| Compound | Symmetry | Functional | Unscreened plasma energy of free electrons [eV] | Least unscreened plasma energy over polarisations [eV] | Lowest plasmon [eV] | Plasmonic quality −ε1/ε2 at 633 nm | Sunlight absorbed by an opaque piece [%] | Daylight through a 10 nm film [%] |
|---|---|---|---|---|---|---|---|---|
| Fe7Co | Immm | r²SCAN | 6.29 | 6.02 | 7.04 | 0.08 | 39 | 25 |